crystal & space group & case & functional & remark & result & experiment \\
\hline
BeHg3S4 & I-42m & hole transport & HSE06 + spin-orbit coupling & - & highest power factor over relaxation time (with a coefficient of at least 100 microvolt per K, 300 K) 16 ×10¹⁰ W/(m K² s) & - \\
GaInLaMg2 & I4mm & - & r2SCAN & - & states at the Fermi level per eV per atom of its element (La 5d) 0.69; states at the Fermi level per eV per atom of its element (La 4f) 0.057; states at the Fermi level per eV per atom of its element (In 5s) 0.014; states at the Fermi level per eV per atom of its element (In 5p) 0.35; states at the Fermi level per eV per atom of its element (Ga 4s) 0.014; states at the Fermi level per eV per atom of its element (Ga 4p) 0.23 & - \\
Magnéli phase O29W10 & - & - & vdW-DF2 & - & formation energy -2.50 eV/atom & formation enthalpy -16200 kJ/mol for W20O58 (monoclinic) \\
(010)-oriented Mg2RaS3 surface & Immm & 7.8 Å film & HISS & - & surface ionization energy 5.42 eV & - \\
amorphous La2Hf2O7 & - & O interstitial (O(i)) & HSE06 & this method failed its lab check; a learned potential made the glass & standard deviation over sites of the transition level above valence band (+1/0) 0.15 eV; standard deviation over sites of the transition level above valence band (0/-1) 0.25 eV; standard deviation over sites of the transition level above valence band (-1/-2) 0.38 eV; standard deviation over sites of the transition level above valence band (0/-2) 0.29 eV & - \\
Au2SrZn6 & P4/mmm & - & r2SCAN & - & states at the Fermi level per eV per atom of its element (Sr 4d) 0.46; states at the Fermi level per eV per atom of its element (Au 5d) 0.064; states at the Fermi level per eV per atom of its element (Zn 3d) 0.005 & - \\
3C-Ag(100) grown on cubic BaMoO3(100) & - & - & r²SCAN+rVV10 & - & work of separation 1.39 J/m²; shortest distance across 2.45 Å; contact potential 1.06 eV & - \\
S4Sn3 & R-3m & - & r²SCAN + spin-orbit coupling & The undoped crystal's own electrons and holes change the coefficient by 10 μV/K or more up to 10²¹ per cm³ at 300 K, up to 10²¹ at 600 K and up to 10²¹ at 900 K, and the second set's often at heavier doping and lower temperature too. Those values hang on the overlap, and on giving electrons and holes the same relaxation time. r2SCAN can close a real gap. HSE06 gives these bands no gap & undoped Seebeck coefficient (300 K) 13 μV/K; undoped Seebeck coefficient (600 K) 10 μV/K; undoped Seebeck coefficient (900 K) 12 μV/K & - \\
InLiSe2 & Pna2_1 & - & r²SCAN and r²SCAN+rVV10 & signs depend on the cell's orientation & ions' part of the Pockels coefficient (r33) -0.05 pm/V; ions' part of the Pockels coefficient (r23) 0.40 pm/V; ions' part of the Pockels coefficient (r51) 0.23 pm/V; ions' part of the Pockels coefficient (r13) -0.04 pm/V; ions' part of the Pockels coefficient (r42) -0.04 pm/V & - \\
O11PbTa2V2 & R-3m & mobile electrons & HSE06 + spin-orbit coupling & - & highest power factor over relaxation time (with a coefficient of at least 100 microvolt per K, 300 K) 4.9 ×10¹⁰ W/(m K² s) & - \\
AlIn2N4Sc & R-3m & - & LDA & - & mean electron effective mass 0.48 m_e & - \\
rhombohedral RbNdS2(10-14) covered by tetragonal BaTiO3(210) & - & - & r²SCAN+rVV10 with HSE06 band edges & 4f levels left out & valence offset (film less substrate) -0.860 eV; conduction offset (film less substrate) -0.651 eV & - \\
B12CaH12 & C2/c & at 300 K & r2SCAN & - & median speed (heat carriers) 2.7 km/s & - \\
CrInS3 & P2_1/m & - & r²SCAN+rVV10 & - & band centre from the valence band top (filled shells, S 3p) -2.77 eV & - \\
HoPS & Pnma & at 300 K & r2SCAN & - & median free path (heat carriers) 32 nm; median speed (heat carriers) 2.4 km/s; median lifetime (heat carriers) 13 ps & - \\
Rh9Si2Sn3Zr3 & P-62m & - & r2SCAN & - & formation energy -0.84 eV/atom & - \\